{"formula": "TaGe", "sg": "Immm", "xc": "r²SCAN", "remark": "metallic, and in good metals electrons carry most of the heat", "K/μ": 2.04, "longitudinal sound velocity [km s⁻¹]": 4.84, "speed of sound (transverse waves) [km s⁻¹]": 2.63, "mean sound velocity v_m [km s⁻¹]": 2.94, "Debye temperature (Θ_D) [K]": 338, "minimum lattice thermal conductivity κ_min [W/mK]": 0.84}
{"formula": "trigonal carborundum", "sg": "P3m1, trigonal", "xc": "r²SCAN", "K/μ": 1.13, "longitudinal sound velocity [km s⁻¹]": 12.4, "speed of sound (transverse waves) [km s⁻¹]": 7.92, "mean sound velocity v_m [km s⁻¹]": 8.71, "Debye temperature (Θ_D) [K]": 1190, "minimum lattice thermal conductivity κ_min [W/mK]": 3.3, "lab value": "SiC (3C, F-43m): Debye temperature 1200 K; SiC (phase not stated): longitudinal speed of sound 12 km/s (ceramic, 298 K, hot-pressed), transverse speed of sound 7.6 km/s (macroscopically isotropic)"}
{"formula": "cubic intermetallic BaIrZn3", "sg": "Pm-3m, cubic", "xc": "r²SCAN", "remark": "metallic, and in good metals electrons carry most of the heat", "K/μ": 2.80, "longitudinal sound velocity [km s⁻¹]": 3.86, "speed of sound (transverse waves) [km s⁻¹]": 1.90, "mean sound velocity v_m [km s⁻¹]": 2.13, "Debye temperature (Θ_D) [K]": 223, "minimum lattice thermal conductivity κ_min [W/mK]": 0.53}
{"formula": "cubic scandium indium sulfide (Sc3InS)", "sg": "Pm-3m, cubic", "xc": "r²SCAN", "remark": "metallic, and in good metals electrons carry most of the heat", "K/μ": 1.57, "longitudinal sound velocity [km s⁻¹]": 5.97, "speed of sound (transverse waves) [km s⁻¹]": 3.50, "mean sound velocity v_m [km s⁻¹]": 3.88, "Debye temperature (Θ_D) [K]": 412, "minimum lattice thermal conductivity κ_min [W/mK]": 0.91}
{"formula": "Sr2Bi", "sg": "I4/mmm", "xc": "r2SCAN+rVV10", "remark": "metallic, and in good metals electrons carry most of the heat", "K/μ": 1.32, "longitudinal sound velocity [km s⁻¹]": 3.21, "speed of sound (transverse waves) [km s⁻¹]": 1.97, "mean sound velocity v_m [km s⁻¹]": 2.17, "Debye temperature (Θ_D) [K]": 191, "minimum lattice thermal conductivity κ_min [W/mK]": 0.35}
{"formula": "tetragonal intermetallic LaTiIr2Al", "sg": "I-4m2, tetragonal", "xc": "r²SCAN", "remark": "metallic, and in good metals electrons carry most of the heat", "K/μ": 6.73, "longitudinal sound velocity [km s⁻¹]": 4.06, "speed of sound (transverse waves) [km s⁻¹]": 1.43, "mean sound velocity v_m [km s⁻¹]": 1.63, "Debye temperature (Θ_D) [K]": 180, "minimum lattice thermal conductivity κ_min [W/mK]": 0.53}
{"formula": "tetragonal La2Ba2Sb2O", "sg": "I4/mmm, tetragonal", "xc": "r2SCAN+rVV10", "remark": "metallic, and in good metals electrons carry most of the heat", "K/μ": 2.04, "longitudinal sound velocity [km s⁻¹]": 3.72, "speed of sound (transverse waves) [km s⁻¹]": 2.02, "mean sound velocity v_m [km s⁻¹]": 2.26, "Debye temperature (Θ_D) [K]": 211, "minimum lattice thermal conductivity κ_min [W/mK]": 0.43}
{"formula": "orthorhombic Al2CaSiN4", "sg": "Pmn2_1, orthorhombic", "xc": "r²SCAN", "K/μ": 1.90, "longitudinal sound velocity [km s⁻¹]": 9.71, "speed of sound (transverse waves) [km s⁻¹]": 5.40, "mean sound velocity v_m [km s⁻¹]": 6.01, "Debye temperature (Θ_D) [K]": 795, "minimum lattice thermal conductivity κ_min [W/mK]": 2.2}
{"formula": "monoclinic barium palladium phosphide (Ba2PdP3)", "sg": "P2_1/c, monoclinic", "xc": "r2SCAN+rVV10", "remark": "metallic, and in good metals electrons carry most of the heat", "K/μ": 1.93, "longitudinal sound velocity [km s⁻¹]": 4.34, "speed of sound (transverse waves) [km s⁻¹]": 2.40, "mean sound velocity v_m [km s⁻¹]": 2.68, "Debye temperature (Θ_D) [K]": 273, "minimum lattice thermal conductivity κ_min [W/mK]": 0.60}
{"formula": "hexagonal samarium copper tin sulfide (Sm3CuSnS7)", "sg": "P6_3, hexagonal", "xc": "r²SCAN", "K/μ": 2.16, "longitudinal sound velocity [km s⁻¹]": 4.30, "speed of sound (transverse waves) [km s⁻¹]": 2.30, "mean sound velocity v_m [km s⁻¹]": 2.57, "Debye temperature (Θ_D) [K]": 272, "minimum lattice thermal conductivity κ_min [W/mK]": 0.63}
{"formula": "Ti4SnC2Te", "sg": "P-6m2", "xc": "r²SCAN", "remark": "metallic, and in good metals electrons carry most of the heat", "K/μ": 1.52, "longitudinal sound velocity [km s⁻¹]": 6.49, "speed of sound (transverse waves) [km s⁻¹]": 3.84, "mean sound velocity v_m [km s⁻¹]": 4.25, "Debye temperature (Θ_D) [K]": 513, "minimum lattice thermal conductivity κ_min [W/mK]": 1.3}
{"formula": "orthorhombic intermetallic Nb4Zn", "sg": "Fmmm, orthorhombic", "xc": "r²SCAN", "remark": "metallic, and in good metals electrons carry most of the heat", "K/μ": 2.96, "longitudinal sound velocity [km s⁻¹]": 5.29, "speed of sound (transverse waves) [km s⁻¹]": 2.55, "mean sound velocity v_m [km s⁻¹]": 2.87, "Debye temperature (Θ_D) [K]": 331, "minimum lattice thermal conductivity κ_min [W/mK]": 0.87}